DFT results

cinnabar mercuric telluride | r²SCAN | volume of the conventional unit cell 197.9 Å³ | number of formula units Z 3
Ga4ZrSc [Imm2, no. 44] | PET-OMAD-S (machine-learned potential) | volume of the conventional unit cell (Z = 2) 205.9 Å³
Li17MnTiTa17O36 [Cm] | r²SCAN | volume of the conventional unit cell 1369 Å³ | number of atoms in the cell 144
NiAuY [Imma, no. 74] | MACE-MPA-0 (machine-learned potential) | volume of the conventional unit cell (12 atoms) 220.8 Å³
Ga3BNAs3 [Cm, no. 8] | r²SCAN | volume of the conventional unit cell (Z = 2) 281.4 Å³
FeMn2O3 [P-3m1, no. 164] | SevenNet-0 (machine-learned potential) | volume of the conventional unit cell 67.11 Å³ | number of formula units Z 1
Ga3CuNd [I4mm, no. 107] | HSE12 | volume of the conventional unit cell 185.1 Å³ | number of formula units Z 2
GaZnLa [P6_3mc, no. 186] | GGA-PBEsol | volume of the conventional unit cell (6 atoms) 133.5 Å³ | volume per atom 22.25 Å³